[r²SCAN+U+rVV10] VBr2 in P-3m1: cell volume V (3 atoms) = 76.74 Å³
[DFT-r2SCAN] Mn3NaO4 in Pm-3m: cell volume V = 82.08 Å³, number of atoms in the cell = 8
[GAM] SnIn2S in I-42d: cell volume V (Z = 4) = 553.7 Å³
[r²SCAN+D4] ZnCd2SSe2 in P3m1: cell volume V = 151.6 Å³, number of atoms in the cell = 6
[DFT-PBE] MgO in Fm-3m: cell volume V = 77.00 Å³, number of formula units Z = 4
[DFT (LDA)] ZrSi in Cmmm: cell volume V (4 atoms) = 68.53 Å³, volume per atom = 17.13 Å³
[DFT-PBEsol] LuSbSe in I4/mmm: cell volume V = 284.2 Å³, number of formula units Z = 4
[PET-OMat-S (machine-learned potential)] PbSnGe2 in P-4m2: cell volume V (4 atoms) = 127.1 Å³, volume per atom = 31.76 Å³
[MACE-MPA-0+D3(BJ) (machine-learned potential)] gamma-Sn3N4: cell volume V (Z = 8) = 727.6 Å³
[DFT-r2SCAN] Cu2SrSi in P63/mmc: cell volume V (Z = 2) = 156.2 Å³
[AM05] PbSnSeTe in P4/mmm: cell volume V (4 atoms) = 121.1 Å³, volume per atom = 30.28 Å³
[DFT-r2SCAN] Ga3V in I4/mmm: cell volume V = 115.0 Å³, number of atoms in the cell = 8
[HSEsol] BaKSb in P63/mmc: cell volume V (Z = 2) = 225.5 Å³
[PET-MAD-S 1.6 (machine-learned potential)] Al5InSb2As4 in Pm: cell volume V = 310.9 Å³, number of atoms in the cell = 12
[DFT-r2SCAN] MgSi7P2 in I-4m2: cell volume V = 410.4 Å³, number of formula units Z = 2
[SevenNet-0 (machine-learned potential)] MgLiNaC2O6 in R3: cell volume V (hexagonal axes) = 349.9 Å³, number of atoms in the cell = 33, volume per atom = 10.60 Å³
[DFT-r2SCAN] Mg2AgLaF8 in I4/mmm: cell volume V (Z = 2) = 302.6 Å³
[r²SCAN+U] Al2Ni3ZnO8 in Cm: cell volume V = 268.8 Å³, number of formula units Z = 2
[DFT-r2SCAN] ZnCu2V in P4/m: cell volume V = 251.0 Å³, number of atoms in the cell = 20
[PET-OMAD-S (machine-learned potential)] In4Au4Sc2YLa in C2/m: cell volume V = 523.9 Å³, number of atoms in the cell = 24, volume per atom = 21.83 Å³
[PET-OMat-S+D3(BJ) (machine-learned potential)] Hg7S5Se2 in R3m: cell volume V (hexagonal axes, 42 atoms) = 1130 Å³, volume per atom = 26.92 Å³
[PET-OMat-S (machine-learned potential)] NbSi2C3 in I-4m2: cell volume V = 141.4 Å³, number of formula units Z = 2, volume per atom = 11.79 Å³
[PET-OMat-S (machine-learned potential)] LuAlO3 in P63/mmc: cell volume V = 114.0 Å³, number of formula units Z = 2
[r²SCAN+rVV10] Ba5Sb3H in I4/mcm: cell volume V (Z = 4) = 1358 Å³
[r²SCAN+rVV10] RhIrMo2 in I4/mmm: cell volume V = 116.0 Å³, number of atoms in the cell = 8, volume per atom = 14.50 Å³
[DFT-PBE] MnMgS2 in Cm (remark: not the ground state): cell volume V = 144.3 Å³, number of formula units Z = 2
[DFT-HSE06] Ga3InN3Sb in Cm: cell volume V (16 atoms) = 255.6 Å³
[r²SCAN+U] perovskite VTbO3 in Pnma: cell volume V (20 atoms) = 227.0 Å³
[DFT-HSE06] Cs3As in Fm-3m: cell volume V = 705.1 Å³, number of formula units Z = 4, volume per atom = 44.07 Å³
[DFT-r2SCAN] Y2ZnSe4 in Fd-3m: cell volume V = 1506 Å³, number of atoms in the cell = 56
[DFT-PBEsol] Mo3Mn5 in P4/mmm: cell volume V = 100.4 Å³, number of atoms in the cell = 8, volume per atom = 12.55 Å³
[DFT (LDA)] hexagonal diamond Si in P63/mmc: cell volume V = 79.68 Å³, number of atoms in the cell = 4